First-principles data

## rock-salt PbTe (space group Fm-3m)
r²SCAN+rVV10 results
maximum directional lattice thermal conductivity at room temperature from the Boltzmann transport equation with r2SCAN: 1.77 W/m·K

## (010)-oriented MgCd2Se3 surface (space group Imm2), t_film = 19.2 Å
PBEsol+D3(BJ) results
surface ionization potential: 6.00 eV

## C28H14I2N4S12 (space group P-1)
r²SCAN+rVV10 results
Drude plasma energy ħΩ_p: 0.16 eV
RMS Fermi velocity: 0.36 ×10⁵ m/s
resistivity–mean free path product (ρλ): 793 ×10⁻¹⁶ Ω m²
ωp,min: 0.08 eV
maximum plasma frequency: 0.22 eV
electrical resistivity times electron mean free path (ρ·λ) for transport along the best axis: 451 ×10⁻¹⁶ Ω m²

## amorphous Si–Y–O–N (31.6 at.% Si, 6.9 at.% Y, 36.8 at.% O and 24.6 at.% N)
a learned potential results
specific mass: 3.164 g cm⁻³
atomic number density ρ0: 78.090 atoms/nm³
average cation CN: 4.433